Simulation summary

| compound | space group | system | theory | result |
|---|---|---|---|---|
| Ba2SiSe5 | Cm, No. 8 | - | r2SCAN+rVV10 shifted to the HSE06 gap | refractive index extrapolated to infinite wavelength 2.40; optical dielectric constant 5.75; optical constant n at 589 nm 2.60; long-wavelength Δn 0.147; optical birefringence at 589 nm 0.179; energy at which direct absorption first reaches 1 per micrometre 2.14 eV |
| HfMoAs | P-62m | - | r2SCAN | λ_e-ph 0.36; relative contribution of the three lowest phonon branches to λ 17 %; T_c 0.11 K; T_c (anisotropic) 0.21 K; critical temperature T_c estimated with McMillan's equation 0.13 K; Allen–Dynes T_c 0.13 K |
| Ag5In2 | Cccm | - | r2SCAN | average QTAIM charge of Ag -0.17 e; average QTAIM charge of In 0.42 e |
| Hf3N2 | P-3m1, No. 164 | - | r2SCAN | density of states at the Fermi level with spin-orbit coupling 0.51 per eV per atom; binding energy per atom relative to free atoms (SOC included) 7.04 eV per atom |
| GeSeS | Pmm2, No. 25 | electron carriers | HSE06+SOC | Seebeck coefficient at 900 K and a carrier concentration of 1e+18 cm⁻³ -506 μV K⁻¹; Seebeck coefficient at 900 K and a carrier concentration of 1e+19 cm⁻³ -368 μV K⁻¹; Seebeck coefficient at 900 K and a carrier concentration of 1e+20 cm⁻³ -201 μV K⁻¹; Seebeck coefficient at 900 K and a carrier concentration of 1e+21 cm⁻³ -88 μV K⁻¹ |
| CaCu6Ga6 | Immm, No. 71 | - | r2SCAN | E_f -0.2 eV per atom |
| BaPdCuSn2 | I-4m2, No. 119 | - | r2SCAN | dip position in the reflection spectrum 560 nm; reflectivity at the dip wavelength 41 % |
| ordered Rb0.5Li1.5NpS3 | C2/m, No. 12 | - | r2SCAN+rVV10 | CBM effective mass 11.00 mₑ |
| Rh2MoO6 | P42/mnm, No. 136 | electron carriers | HSE06+SOC | peak thermoelectric power factor per relaxation time at 300 K for a thermopower magnitude of 100 μV/K or more 3.5 ×10¹⁰ W/(m K² s); peak thermoelectric power factor per relaxation time at 600 K for a thermopower magnitude of 100 μV/K or more 18 ×10¹⁰ W/(m K² s) |
| Ba2CrS4 | I4/mmm, No. 139 | - | r2SCAN | maximum local moment m_max 2.51 μ_B; magnetisation μ_0M 0.00 T; absolute value of the spin polarization at E_F 0.00 %; energy by which FM order is favored over the best competing order -6 meV per magnetic atom |
| Hf3Mo2Ga3 | P63/mcm, No. 193 | - | r2SCAN | E_f -0.5 eV per atom |
| Ag2MgGeTe4 | I-42m, No. 121 | - | r2SCAN+rVV10 | Pugh ratio (K/G) 3.44; speed of longitudinal sound waves 3.39 km s⁻¹; transverse acoustic velocity 1.55 km s⁻¹; average speed of sound 1.75 km s⁻¹; T_D 165 K; minimum lattice contribution to the thermal conductivity 0.36 W/m·K |
| MgFeGe2O6 | C2/c, No. 15 | - | r2SCAN+U | energy above hull (E_hull) 9 meV/atom; ρ_calc 4.79 g/cm^3 |
| VPdPt2 | P4/mmm, No. 123 | - | WC | electronic density of states near the Fermi level (within about 0.4 eV) 1.041 states/eV per atom; spin polarisation near the Fermi level 68.02 %; maximum local spin moment 1.351 μ_B |
| ordered GaP0.75Sb0.25 | P3m1, No. 156 | - | PBEsol | calculated energy band gap 0.0 eV |
| Mg5Zn2Ga5 | C2/m, No. 12 | - | r2SCAN | electric field gradient V_zz at Zn 4.98 ×10²¹ V/m²; asymmetry parameter of the electric field gradient at Zn 0.23; Zn NQCC (absolute value) 14.7 MHz; highest-frequency Zn NQR line 4.36 MHz |